DFT results

chromium tetraboride (001)/titanium dioxide (101) [P4_2/mnm]
functional: r2SCAN+rVV10
remark: this method failed a lab check: work of separation
work of separation: 2.47 J/m2